DFT results

compound & space group & case & method & Sn IS vs. CaSnO$_{3}$ or SnO$_{2}$ [mm/s] & Sn quadrupole splitting [mm/s] & V$_{zz}$(Sn) [×10²¹ V/m²] & EFG asymmetry parameter η at the Sn site \\
\hline
Ba$_{3}$SnNb$_{2}$O$_{9}$ & P-3m1 & 119Sn Mössbauer spectrum & r²SCAN & 4.17 & 0.27 & -3.21 & 0.00 \\